Computed values

RbMgBO3 (P213, No. 198), electron carriers by r2SCAN+SOC -> Seebeck coefficient α for a doping density of 1e+18/cm³ at 600 K -497 μV K⁻¹, Seebeck coefficient α for a doping density of 1e+19/cm³ at 600 K -301 μV K⁻¹, Seebeck coefficient α for a doping density of 1e+20/cm³ at 600 K -127 μV K⁻¹
YP5 (P21/m, No. 11), electron carriers by r2SCAN+SOC (remark: The undoped crystal's own electrons and holes change the coefficient by 10 μV/K or more up to 10¹⁹ per cm³ at 600 K and up to 10¹⁹ at 900 K, and the second set's often at heavier doping and lower temperature too. Those values hang on the gap, and on giving electrons and holes the same relaxation time. r2SCAN usually makes a gap too narrow. HSE06 gives these bands a gap of 0.70 eV) -> Seebeck coefficient α for a doping density of 1e+18/cm³ at 600 K -207 μV K⁻¹, Seebeck coefficient α for a doping density of 1e+19/cm³ at 600 K -298 μV K⁻¹, Seebeck coefficient α for a doping density of 1e+20/cm³ at 600 K -136 μV K⁻¹
inverse spinel MgIn2O4 (Imma, No. 74), p-type conduction by HSE06+SOC -> Seebeck coefficient α for a doping density of 1e+18/cm³ at 600 K 849 μV K⁻¹, Seebeck coefficient α for a doping density of 1e+19/cm³ at 600 K 651 μV K⁻¹, Seebeck coefficient α for a doping density of 1e+20/cm³ at 600 K 453 μV K⁻¹, Seebeck coefficient α for a doping density of 1e+21/cm³ at 600 K 261 μV K⁻¹
CuPS3 (P42/mnm), holes by r2SCAN+SOC (remark: The undoped crystal's own electrons and holes change the coefficient by 10 μV/K or more up to 10¹⁸ per cm³ at 900 K, and the second set's often at heavier doping and lower temperature too. Those values hang on the gap, and on giving electrons and holes the same relaxation time. r2SCAN usually makes a gap too narrow) -> Seebeck coefficient α for a doping density of 1e+18/cm³ at 600 K 760 μV K⁻¹, Seebeck coefficient α for a doping density of 1e+19/cm³ at 600 K 562 μV K⁻¹, Seebeck coefficient α for a doping density of 1e+20/cm³ at 600 K 365 μV K⁻¹, Seebeck coefficient α for a doping density of 1e+21/cm³ at 600 K 180 μV K⁻¹
SrGa2S4 (Cccm), holes by HSE06+SOC -> Seebeck coefficient α for a doping density of 1e+18/cm³ at 600 K 702 μV K⁻¹, Seebeck coefficient α for a doping density of 1e+19/cm³ at 600 K 504 μV K⁻¹, Seebeck coefficient α for a doping density of 1e+20/cm³ at 600 K 307 μV K⁻¹, Seebeck coefficient α for a doping density of 1e+21/cm³ at 600 K 120 μV K⁻¹
AgCuO2 (C2/m), holes by HSE06+SOC -> Seebeck coefficient α for a doping density of 1e+18/cm³ at 600 K 695 μV K⁻¹, Seebeck coefficient α for a doping density of 1e+19/cm³ at 600 K 570 μV K⁻¹, Seebeck coefficient α for a doping density of 1e+20/cm³ at 600 K 374 μV K⁻¹, Seebeck coefficient α for a doping density of 1e+21/cm³ at 600 K 184 μV K⁻¹
MoN2 (P-6m2, No. 187), p-type conduction by HSE06+SOC -> Seebeck coefficient α for a doping density of 1e+18/cm³ at 600 K 468 μV K⁻¹, Seebeck coefficient α for a doping density of 1e+19/cm³ at 600 K 277 μV K⁻¹, Seebeck coefficient α for a doping density of 1e+20/cm³ at 600 K 128 μV K⁻¹
BaSr2O3 (Immm), holes by HSE06+SOC -> Seebeck coefficient α for a doping density of 1e+18/cm³ at 600 K 762 μV K⁻¹, Seebeck coefficient α for a doping density of 1e+19/cm³ at 600 K 564 μV K⁻¹, Seebeck coefficient α for a doping density of 1e+20/cm³ at 600 K 365 μV K⁻¹, Seebeck coefficient α for a doping density of 1e+21/cm³ at 600 K 160 μV K⁻¹